First-principles data

Q: What does r2SCAN meta-GGA give for Lu2(CN2)3 (R-3c) (at 300 K)?
A: The third-order force as a percentage of the second-order force for classical thermal displacements is 15.

Task: estimate the r2SCAN+U result for MnGaMoO6 (P42nm) (at T = 600 K).
Answer: third-order force as a percentage of the second-order force for classical thermal displacements 19, percentage share of four-phonon interactions in the scattering of heat-conducting phonons 7 and percentage of lattice thermal conductivity from wave-like tunnelling 11

Task: estimate the r2SCAN meta-GGA result for Y6UO12 (R-3) (at T = 600 K).
Answer: third-order force as a percentage of the second-order force for classical thermal displacements 20, percentage share of four-phonon interactions in the scattering of heat-conducting phonons 16 and percentage of lattice thermal conductivity from wave-like tunnelling 26

Task: estimate the r2SCAN+rVV10 result for InAlSeS2 (Cmc21) (at 300 K).
Answer: third-order force as a percentage of the second-order force for classical thermal displacements 18, percentage share of four-phonon interactions in the scattering of heat-conducting phonons 6 and percentage of lattice thermal conductivity from wave-like tunnelling 2

Task: estimate the r2SCAN meta-GGA result for LiGe2N3 (Cmc21) (at T = 300 K).
Answer: third-order force as a percentage of the second-order force for classical thermal displacements 14, percentage share of four-phonon interactions in the scattering of heat-conducting phonons 2 and percentage of lattice thermal conductivity from wave-like tunnelling 0.00

Task: estimate the r2SCAN+U result for ZnCo2SbO6 (P1) (at 600 K).
Answer: third-order force as a percentage of the second-order force for classical thermal displacements 22, percentage share of four-phonon interactions in the scattering of heat-conducting phonons 14 and percentage of lattice thermal conductivity from wave-like tunnelling 17

Q: What does r2SCAN+U give for Ni6O7 (P-1) (at 600 K)?
A: The third-order force as a percentage of the second-order force for classical thermal displacements is 23, the percentage share of four-phonon interactions in the scattering of heat-conducting phonons is 7 and the percentage of lattice thermal conductivity from wave-like tunnelling is 18.

Task: estimate the r2SCAN meta-GGA result for double perovskite Ba2HoRuO6 (at T = 600 K).
Answer: third-order force as a percentage of the second-order force for classical thermal displacements 22, percentage share of four-phonon interactions in the scattering of heat-conducting phonons 25 and percentage of lattice thermal conductivity from wave-like tunnelling 13